Calculated properties

With r2SCAN+rVV10, we obtain for ordered SnTe$_{0.5}$S$_{1.5}$ (#12) a Te-site V$_{zz}$ of -3.56 ×10²¹ V/m² and a Te-site field-gradient asymmetry parameter of 0.41.
Calculations on BaV$_2$F$_8$ (#12) with r2SCAN+U yield a Ba-site V$_{zz}$ of 1.50 ×10²¹ V/m², a Ba-site field-gradient asymmetry parameter of 0.28, an unsigned quadrupole coupling constant (QCC) of Ba of 8.54 MHz, a highest pure quadrupole resonance frequency of barium of 4.33 MHz, a V-site V$_{zz}$ of 8.55 ×10²¹ V/m² and a V-site field-gradient asymmetry parameter of 0.27.
With r2SCAN+rVV10, we obtain for Tl2PaI4Br2 (C2/m) a Br-site V$_{zz}$ of 3.09 ×10²¹ V/m², a Br-site field-gradient asymmetry parameter of 0.30, an unsigned quadrupole coupling constant (QCC) of Br of 23.0 MHz and a highest pure quadrupole resonance frequency of bromine of 11.7 MHz.
Calculations on CaMg$_2$(PO$_4$)$_2$ (#147) with r2SCAN yield a Ca-site V$_{zz}$ of -0.52 ×10²¹ V/m², a Ca-site field-gradient asymmetry parameter of 0.00, an unsigned quadrupole coupling constant (QCC) of Ca of 0.512 MHz, a highest pure quadrupole resonance frequency of calcium of 0.110 MHz, a Mg-site V$_{zz}$ of -1.19 ×10²¹ V/m² and a Mg-site field-gradient asymmetry parameter of 0.00.
With r2SCAN, we obtain for Sr$_2$Cu$_2$S$_3$ (#12) a Sr-site V$_{zz}$ of -2.59 ×10²¹ V/m², a Sr-site field-gradient asymmetry parameter of 0.26, an unsigned quadrupole coupling constant (QCC) of Sr of 19.1 MHz, a highest pure quadrupole resonance frequency of strontium of 3.17 MHz, a Cu-site V$_{zz}$ of 10.3 ×10²¹ V/m² and a Cu-site field-gradient asymmetry parameter of 0.20.
Calculations on MgRuBi (#129) with r2SCAN yield a Mg-site V$_{zz}$ of 0.35 ×10²¹ V/m², a Mg-site field-gradient asymmetry parameter of 0.00, an unsigned quadrupole coupling constant (QCC) of Mg of 1.66 MHz, a highest pure quadrupole resonance frequency of magnesium of 0.499 MHz, a Ru-site V$_{zz}$ of 1.76 ×10²¹ V/m² and a Ru-site field-gradient asymmetry parameter of 0.00.
With r2SCAN+rVV10, we obtain for Na$_3$NpGe$_2$Te$_6$ (#12) a Ge-site V$_{zz}$ of -0.98 ×10²¹ V/m², a Ge-site field-gradient asymmetry parameter of 0.00, an unsigned quadrupole coupling constant (QCC) of Ge of 4.64 MHz and a highest pure quadrupole resonance frequency of germanium of 0.774 MHz.
Calculations on Zr2AlSn3 (Amm2) with r2SCAN yield an Al-site V$_{zz}$ of -1.57 ×10²¹ V/m², an Al-site field-gradient asymmetry parameter of 0.06, an unsigned quadrupole coupling constant (QCC) of Al of 5.58 MHz and a highest pure quadrupole resonance frequency of aluminum of 1.67 MHz.